## SrPb5Se6 (space group C2/m), P = 1.5 GPa
r²SCAN results
lowest optical phonon at the zone centre (negative if imaginary): 48.11 cm⁻¹

## KVBr6 (space group C2/m)
PBEsol results
lowest optical phonon at the zone centre (negative if imaginary): 19.74 cm⁻¹

## TiTaV2Ge2 (space group P4mm)
HSE06 results
lowest optical phonon at the zone centre (negative if imaginary): 95.79 cm⁻¹

## HfAlSi (space group Fdd2)
PBEsol results
lowest optical phonon at the zone centre (negative if imaginary): 93.55 cm⁻¹

## MoSi2-type HfPd2
N12 results
lowest optical phonon at the zone centre (negative if imaginary): 132.7 cm⁻¹

## Ag2In2TeS3 (space group C2)
MACE-MPA-0 (machine-learned potential) results
lowest optical phonon at the zone centre (negative if imaginary): 31.49 cm⁻¹

## PtPbBiO6 (space group P312)
SevenNet-0 (machine-learned potential) results
lowest optical phonon at the zone centre (negative if imaginary): 59.02 cm⁻¹

## CaTe (space group P63/mmc), uniaxial strain ε = +1.5% along [1-100]
r²SCAN results
lowest optical phonon at the zone centre (negative if imaginary): 83.75 cm⁻¹
mean lattice thermal conductivity at 300 K: 4.621 W/(m K)
lattice thermal conductivity across the c axis at 300 K: 4.341 W/(m K)
lattice thermal conductivity along the c axis at 300 K: 5.180 W/(m K)
mean lattice thermal conductivity at 300 K with a single isotope of each element: 4.757 W/(m K)

## Mn2CoAl (space group F-43m), strained +1.5% in shear between [110] and [001]
PBEsol results
remark: doubtful
lowest optical phonon at the zone centre (negative if imaginary): 252.9 cm⁻¹

## Ba2RuRhGe2 (space group P-4m2), uniaxial strain ε = -0.5% along [100]
HSE06 results
lowest optical phonon at the zone centre (negative if imaginary): 63.79 cm⁻¹

## Au2Ag3 (space group R-3m)
LDA results
lowest optical phonon at the zone centre (negative if imaginary): 38.71 cm⁻¹

## Ga5AlP4As2 (space group P3m1), uniaxial strain ε = -2% along [11-20]
r²SCAN results
lowest optical phonon at the zone centre (negative if imaginary): 44.34 cm⁻¹